Compound & Space group & Case & Theory & Cleavage energy Ecl [J/m²] \\
\hline
Bi2Sb4SeTe8 & C2/m & isolated sheet, number of layers: 1 & r2SCAN+D3(BJ) & 0.3 \\
Hf2SSe3 & Pmn21 & sheet, 1 layer & r2SCAN+D3(BJ) & 0.3 \\
InSb2Se & R3m & sheet, 2 layers & rVV10 & 0.6 \\
GeSeTe & Pmm2 & sheet, 3 layers & DFT (LDA) & 0.4 \\
SiTe2 & P21/c & isolated sheet, 2-layer slab & rVV10 & 0.4 \\
ZrNiBi & Cmcm & sheet, 1 layer & rVV10 & 0.6 \\
WMoS2Te2 & P2/m & isolated sheet, 3-layer slab & r2SCAN+D3(BJ) & 0.5 \\
NiCl2 & P63mc & sheet, 3 layers & DFT (LDA) & 0.2 \\
SnWMoS6 & Cm & isolated sheet, 2-layer slab & r2SCAN+D3(BJ) & 0.4 \\
TiSe2 & R-3m & isolated sheet, 2-layer slab & optB88-vdW & 0.3 \\
ZrSnS2Se2 & Pmn21 & sheet, 3 layers & PET-OMat-S+D3(BJ) (machine-learned potential) & 0.4 \\
Ga4Se3S & C2/m & sheet, 2 layers & r2SCAN+rVV10 & 0.3 \\